At the r2SCAN meta-GGA level, Al16Co3Hf4 (P4/mmm, tetragonal) shows a plasma energy of 3.22 eV, a vF,rms of 4.31 ×10⁵ m/s, an electrical resistivity times electron MFP of 22.4 ×10⁻¹⁶ Ω m², a minimum plasma frequency of 2.16 eV, a largest intraband plasma frequency of 3.63 eV and a resistivity–mean free path product along the best axis of 17.9 ×10⁻¹⁶ Ω m². According to r2SCAN with independent particles and HSE06's gap, Bi2O5Te (Aem2, orthorhombic) (gap: HSE06, wavelength: 589, thickness: 500) has a spread of the absorption onset energy E_onset between polarisations of 0.70 eV, an abs. coeff. (589 nm) of 0.00 per μm, a maximum theoretical power conversion efficiency (PCE) of a solar absorber layer 500 nm thick of 0.8 %, an electronic contribution to the relative permittivity at the independent-particle level of 4.87 and a constringence of 19.9.